First-principles data

KNaCuF6 [P312]; r²SCAN; n-type DOS effective mass 15 m_e; effective density of states for electrons at T = 300 K 1.4e+21 per cm³; energy of the opposite-spin conduction band minimum above the CBM 0.55 eV; effective hole mass 36 m_e; mh* (DOS) 16 m_e; effective density of states in the valence band at 300 K 1.7e+21 per cm³
SrAg2F8 [I-4]; r²SCAN; zz component of the Ag electric-field-gradient tensor in its principal axis system -19.6 ×10²¹ V/m²; Ag-site field-gradient asymmetry parameter 0.08